Calculated properties

SrZnCl4 (I41/a)
functional: r2SCAN+rVV10
remark: without LO-TO splitting
ω_max(Γ): 293 1/cm

Ca2RhPt3Ga4 (P-4m2)
functional: r²SCAN
number of 4p electrons per gallium atom in filled states: 2.3
barycentre of the filled part of the Ga 4p band referenced to the Fermi energy: -3.47 eV

Ag6Si2O7 (P2/c)
functional: r²SCAN
energy spacing of the two uppermost valence bands: 0.00 eV

strontium dioxide (SrO2) (Cmcm), in the unit cell of CaO2
functional: r²SCAN
wavenumber of the lowest-lying optical phonon at the Brillouin zone centre (negative if imaginary): -87.01 1/cm

Rb2SrSnTe4 (I-42m)
functional: r²SCAN
hole eff. mass (directional harmonic avg.): 1.272 m_e

La2NHTe (I-4m2)
functional: r²SCAN
electron DOS effective mass: 0.57 m_e
effective density of states for electrons at T = 300 K: 1.1e+19 cm⁻³
CB1–CB2 separation: 1.55 eV
hole effective mass m_p*: 1.1 m_e
valence band DOS mass: 3.0 m_e
300 K effective density of valence-band states N_V: 1.3e+20 cm⁻³

wurtzite GeSi (P63mc)
functional: r²SCAN
Frohlich coupling strength for holes: 0.001
hole-polaron binding energy E_b: 0.026 meV
polaronic hole mass: 0.34 m_e
mean energy of the longitudinal polar phonons: 51 meV

Ga3Al2P4As (Cm)
functional: mBEEF
computed bandgap: 1.75 eV

C12H10CuN2O6 (Cc)
functional: r2SCAN+rVV10
bulk modulus B_0: 24 GPa

SnSe(100) [Pnma]/BaTiF6(11-20) interface
functional: r2SCAN+rVV10
work of separation: 0.232 J/m2
minimum distance across the interface d_min: 3.15 Å
interface dipole barrier: -0.108 eV

CdBeTe2 (Pna21)
functional: r2SCAN+rVV10 and r2SCAN
maximum thickness-shear electromechanical coupling coefficient k²: 0.2 %
maximum e_31,f of a clamped film: 0.08 C/m2
maximum energy harvesting figure of merit: 0.07 GPa

shandite-type Pd3Tl2S2
functional: r²SCAN
Fermi-level density of states g(E_F) in the presence of SOC: 0.46 per eV per atom

Cu2CdSiTe2S2 (Fmm2), substitutional Tb on the Cd site, at the chemical potential limit most favorable to the defect
functional: r2SCAN with HSE06 band edges
formation energy E_f of the defect with charge +1 for a Fermi level at the top of the valence band: 0.45 eV
formation energy E_f of the defect with charge 0 for a Fermi level at the top of the valence band: 1.60 eV
formation energy E_f of the defect with charge -1 for a Fermi level at the top of the valence band: 3.18 eV

Co21In2B6 (Fm-3m)
functional: r²SCAN
maximum atomic magnetic moment μ_max: 2.13 μ_B
magnetisation μ_0M: 1.14 T
absolute spin polarisation at the Fermi level: 53 %
magnetic energy difference ΔE = E_other − E_FM (lowest-energy other order): 28 meV per magnetic atom

V8W (I4/mmm)
functional: PET-OMAD-S (machine-learned potential)
G_H: 16.83 GPa
Hill-averaged Young's modulus: 48.94 GPa
single-crystal elastic constant C11: 236.2 GPa
single-crystal elastic constant C12: 146.0 GPa
single-crystal elastic constant C13: 144.0 GPa
single-crystal elastic constant C33: 242.3 GPa

Ti2CrIr2AuAl2 (P-4m2)
functional: r²SCAN
magnitude of the Ti spin magnetic moment with spin-orbit coupling: 0.26 μ_B
magnitude of the Cr spin magnetic moment with spin-orbit coupling: 1.64 μ_B
total spin magnetic moment with spin-orbit coupling: 1.15 μB per formula unit